Calculated properties

HSE06 hybrid DFT predicts that SnCSi [P-3m1] has a bulk elastic modulus of 116 GPa.
r2SCAN meta-GGA gives V2WIr3 [P4/mmm] an avg. Bader vol. (V) of 9.2 Å³, an avg. Bader vol. (W) of 12.9 Å³ and an avg. Bader vol. (Ir) of 17.7 Å³.
r2SCAN meta-GGA gives Mn6InGaC2 [Fm-3m] a D(E) averaged from about 0.4 eV below to about 0.4 eV above E_F of 0.487 states/eV per atom, a spin polarisation in the vicinity of the Fermi level of -35.21 %, a maximum zone-centre phonon frequency ω_max of the modelled cell of 627.3 cm-1, a maximum atom-resolved spin moment of 3.197 μ_B and an energy of mixing ΔE_mix (reference states: Mn3InC and Mn3GaC, both in space group Pm-3m) of 6.989 meV per atom.
optB88-vdW gives Mo3Cu [Immm] a D(E) averaged from about 0.2 eV below to about 0.2 eV above E_F of 0.810 states/eV per atom and a mean Fermi speed of 4.015 10⁵ m/s.